First-principles data

TaNi2Ir [No. 63] / r2SCAN / Drude plasma energy ħΩ_p: 2.10 eV / root mean square (RMS) electron velocity on the Fermi surface: 2.80 ×10⁵ m/s / resistivity–mean free path product (ρλ): 40.6 ×10⁻¹⁶ Ω m² / minimum unscreened plasma frequency: 1.81 eV / largest principal plasma frequency: 2.34 eV / ρλ product along the best axis: 24.9 ×10⁻¹⁶ Ω m²
Hf2NbTe2 [No. 139] / r²SCAN+rVV10 / mean atomic volume: 24.0 Å³/atom
BeP2 [C2/c], Be 1s core level / HSE06 / EB referred to the valence-band maximum (VBM): 110.90 eV
BiCmO2Cl2 [No. 99] / r2SCAN / Cm-site μ_spin magnitude (incl. SO coupling): 6.24 μ_B
LaPt4Al [No. 65] / r2SCAN / La-site Vzz: 15.5 ×10²¹ V/m² / magnitude of CQ(La): 77.4 MHz / frequency of the uppermost La NQR line: 16.6 MHz / Al-site Vzz: 2.67 ×10²¹ V/m² / asymmetry parameter of the electric field gradient at Al: 0.66
ordered Ba0.75Sr0.25O [No. 221], electrons in the conduction band / HSE06 + spin-orbit coupling / Seebeck coefficient (1e+18 cm⁻³ doping, 600 K): -605 μV/K / Seebeck coefficient (1e+19 cm⁻³ doping, 600 K): -408 μV/K / Seebeck coefficient (1e+20 cm⁻³ doping, 600 K): -216 μV/K / Seebeck coefficient (1e+21 cm⁻³ doping, 600 K): -70 μV/K
β-AlInxGa1−xO3 (x = 0.25)/β-(AlxGa1−x)2O3 (x = 0.125), (−201) orientation, at the in-plane lattice constant of β-AlIn0.25Ga0.75O3 / a dielectric-dependent hybrid + spin-orbit coupling / conduction band offset ΔEc (positive if lower in β-AlIn0.25Ga0.75O3): -0.472 eV / calculated Eg(β-AlIn0.25Ga0.75O3): 5.769 eV / calculated Eg(β-Al0.25Ga1.75O3): 5.293 eV
Li(O2)4 [No. 166], (02-21) slab, top layer 3 O (out of 4 O), then 3 O (out of 4 O) and Li / r2SCAN / work function Φ: 4.99 eV
SrPt5 [P6/mmm] / r2SCAN / interband ε2 at 0.5 eV: 112 / interband ε2 at 0.75 eV: 55 / interband ε2 at 1 eV: 52 / interband ε2 at 1.25 eV: 39 / interband ε2 at 1.5 eV: 28 / interband ε2 at 2 eV: 20
AgAlTeSe [No. 24] / r²SCAN and r²SCAN+rVV10 (remark: signs depend on the cell's orientation) / linear EO (Pockels) coefficient r41: -2.89 pm/V / linear EO (Pockels) coefficient r52: -2.44 pm/V / linear EO (Pockels) coefficient r63: -2.35 pm/V
Ra3GaN3 [P63/m], temperature: 300 / Boltzmann equation in r²SCAN (remark: without scattering by electrons) / average lattice thermal conductivity at 300 K (r2SCAN): 1.85 W m⁻¹ K⁻¹ / r2SCAN BTE phonon thermal conductivity κph in the direction of poorest heat conduction at 300 K: 1.35 W m⁻¹ K⁻¹ / anisotropy factor κ_lat(max)/κ_lat(min) at T = 300 K from the BTE with the r2SCAN meta-GGA: 2.09
Pt7Mg [No. 225] / PBEsol / softest optical mode frequency at q = 0 (negative if unstable): 89.76 1/cm / total EPC strength λ: 0.382 / 300 K electron mean free path: 6.874 nm
Ba2InSnS5 [No. 36] / r²SCAN+rVV10 / mean Bader charge on barium atoms: 1.50 e / mean Bader charge on indium atoms: 1.26 e / mean Bader charge on tin atoms: 1.34 e / mean Bader charge on sulfur atoms: -1.12 e
LaTiNbO6 [No. 163] / r2SCAN / B/G ratio: 2.66 / longitudinal sound velocity vL: 6.58 km s⁻¹ / transverse wave speed cT: 3.30 km s⁻¹ / average sound speed v_avg: 3.70 km s⁻¹ / Debye temperature: 462 K / lower limit of lattice thermal conductivity: 1.3 W m⁻¹ K⁻¹
Cd2Sn2SbAs3 [C2] / r²SCAN+rVV10 (remark: may be too low, without LO-TO splitting) / high-frequency edge of the phonon DOS: 227 1/cm
K2CaZr(C2O4)4·8H2O [No. 82] / r2SCAN / powder SHG coefficient: 0.39 pm/V / maximum second-order NLO coefficient d for co-polarized fundamental and SH waves: 0.54 pm/V / Miller's ratio: 0.142 pm/V
Ra2CmTaO6 [No. 225] / r2SCAN / avg. Bader vol. (Ra): 26.2 Å3 / average Bader volume of Cm: 16.4 Å3 / avg. Bader vol. (Ta): 8.9 Å3 / avg. Bader vol. (O): 14.1 Å3
Sm3Si2O6Cl5 [C2/m] / r2SCAN / shear modulus of elasticity: 28.0 GPa / Young modulus: 71.1 GPa / Poisson's ratio ν: 0.27 / mass density: 3.97 g/cm3 / bulk modulus of elasticity: 49.7 GPa / universal anisotropy index A^U: 1.5
monoclinic HfO2 [No. 14], sulfur-tin pair (S_O–Sn_Hf) / HSE06 (remark: the host may rearrange around S_O–Sn_Hf(+6); S_O–Sn_Hf(+6) may not be converged; a level of S_O–Sn_Hf may be missing) / spin magnetic moment in the +6 charge state: 0 μ_B
Hf2ScCu3Al6 [C2/m] / HSE06 / calculated band gap Eg: 0.00 eV
SrBe2As2 [No. 139] / BEEF-vdW / softest optical mode frequency at q = 0 (negative if unstable): 84.94 1/cm
Rb2HPO3 [No. 62] / r2SCAN / mean Bader charge on rubidium atoms: 0.88 e / mean Bader charge on hydrogen atoms: -0.65 e / mean Bader charge on phosphorus atoms: 3.65 e / mean Bader charge on oxygen atoms: -1.59 e
Sb2F13 [P-1], (012) surface, ending in Sb over F / r²SCAN+rVV10 (remark: The work function lies outside the usual range, so it may be wrong) / specific surface energy: 0.20 J/m^2
Dy4Ni3Ge [No. 25] / r²SCAN+rVV10 / ΔHf: -0.57 eV per atom